EV93 gives triclinic GaAl2InAsPSb2 in P1, #1 (2 + 2 superlattice) an electron effective mass m* of 0.21 mₑ. r2SCAN+U predicts that MgFeAlO4 in P4122 has an electron effective mass m* of 11.00 mₑ. DFT-r2SCAN gives KIrAsO6 in P312 an electron effective mass m* of 1.80 mₑ. HSEsol predicts that Cd3HgZn2Te3Se3 in Cm has an electron effective mass m* of 0.09 mₑ. DFT-r2SCAN gives rhombohedral PdYbF6 in R-3, #148 an electron effective mass m* of 10.00 mₑ. DFT-r2SCAN predicts that hexagonal GaCaAsO in P63mc, #186 (+0.75% shear strain between [0001] and [1-100]) (remark: doubtful) has an electron effective mass m* of 0.29 mₑ. DFT-PBEsol predicts that tetragonal Cd3SnTe4 in I-42m, #121 has an electron effective mass m* of 0.24 mₑ. DFT-r2SCAN gives Dy2S3 in Pnma an electron effective mass m* of 0.38 mₑ. DFT-r2SCAN gives monoclinic Eu2KSi4O10F in P21/c, #14 an electron effective mass m* of 0.73 mₑ. DFT-PBEsol gives Ga2AlB2N5 in Imm2 (remark: doubtful) an electron effective mass m* of 0.46 mₑ. r2SCAN+rVV10 gives monoclinic BiGa3SeTe5 in Cm, #8 (remark: doubtful: the gap is so narrow that the bands may be inverted) an electron effective mass m* of 0.36 mₑ. DFT-PBEsol gives an isolated sheet of Bi2Sb2Te3Se3 an electron effective mass m* of 0.10 mₑ.